Calculated properties

Ti2Mo2CN in I-4m2 by PET-OMAD-S (machine-learned potential) → unit cell volume (Z = 2) 147.8 Å³
TaVO5 in P21/m by DFT-PBEsol → volume of the unit cell (Z = 2) 179.6 Å³
K2CaCl4 in C2/m by DFT-PBEsol → cell volume V 395.6 Å³, number of atoms in the cell 14, volume per atom 28.26 Å³
lanthanum palladium arsenide LaPdAs in P63/mmc by DFT-r2SCAN → unit cell volume (6 atoms) 134.6 Å³
Al4InAsSbP3 in Cm by DFT-HSE06 → unit cell volume 469.7 Å³, number of formula units Z 2, volume per atom 23.48 Å³
zirconium molybdenum nitride ZrMoN2 in R-3m by DFT-PBE → volume of the conventional unit cell (hexagonal axes, Z = 3) 133.0 Å³
magnesium zinc oxide MgZnO2 in P-4m2 by PET-OMAD-S (machine-learned potential) → unit cell volume 47.46 Å³, number of formula units Z 1, volume per atom 11.86 Å³
Nb2SnVS8 in Pmm2 by r²SCAN+D3(BJ)-ATM → volume of the unit cell 244.6 Å³, number of atoms in the cell 12